Q: What does DFT-PBEsol give for GaAl2PAs2 (#156) (P = 2 GPa)?
A: The minimum optical phonon frequency ω_min at the Γ point (imaginary modes negative) is 57.35 1/cm, the directionally averaged lattice thermal conductivity κL at room temperature is 30.45 W/(m K), the phonon thermal conductivity perpendicular to the c-axis at room temperature is 34.23 W/(m K), the c-axis phonon thermal conductivity κph at room temperature is 22.89 W/(m K) and the average lattice thermal conductivity of the isotopically pure crystal at room temperature is 30.75 W/(m K).